Calculated properties

| Crystal | Symmetry | Functional | Result |
|---|---|---|---|
| Cu3Ir3NiPt2 | P31m | PET-OMat-S (machine-learned potential) | unit cell volume 122.9 Å³; number of formula units Z 1 |
| PaRu2Y2 | Immm | r²SCAN | unit cell volume 229.0 Å³; number of formula units Z 2 |
| BaHgO2 | P6322 | r²SCAN | unit cell volume (24 atoms) 508.1 Å³ |
| CaP4 | P21/c | GGA-PBEsol | unit cell volume 225.7 Å³; number of formula units Z 2; volume per atom 22.57 Å³ |
| Sb2Ta | C2/m | SevenNet-l3i5 (machine-learned potential) | unit cell volume 276.6 Å³; number of atoms in the cell 12; volume per atom 23.05 Å³ |
| Ge5NiTm3 | R32 | GGA-PBE | unit cell volume (hexagonal axes) 531.1 Å³; number of formula units Z 3 |
| NbSe5V | Cm | WC | unit cell volume 388.5 Å³; number of atoms in the cell 14 |
| RbCaH2F | P4/mmm | r²SCAN+D4 | unit cell volume 89.30 Å³; number of formula units Z 1 |
| BeCd3Se2Te2 | C2 | r²SCAN | unit cell volume 453.2 Å³; number of formula units Z 2; volume per atom 28.32 Å³ |
| Cl6KNa2Y | R3 | HSE | unit cell volume (hexagonal axes) 864.5 Å³; number of atoms in the cell 30 |
| A-type O3Y2 | - | PET-OMat-S+D3(BJ) (machine-learned potential) | unit cell volume 67.29 Å³; number of atoms in the cell 5 |
| SiWZr | Pnma | r²SCAN | unit cell volume 202.1 Å³; number of atoms in the cell 12; volume per atom 16.84 Å³ |
| A15 GeNb3 | Pm-3n | GGA-PBE | unit cell volume 137.3 Å³; number of formula units Z 2 |
| AlGaSe3 | R-3 | GGA-PBEsol | unit cell volume (hexagonal axes, 30 atoms) 623.9 Å³; volume per atom 20.80 Å³ |
| Ba2Bi2Hg | Ibam | SevenNet-l3i5 (machine-learned potential) | unit cell volume 822.4 Å³; number of atoms in the cell 20; volume per atom 41.12 Å³ |
| MoN3Ti4 | P63/mmc | GGA-PBEsol | unit cell volume (Z = 2) 177.3 Å³; volume per atom 11.08 Å³ |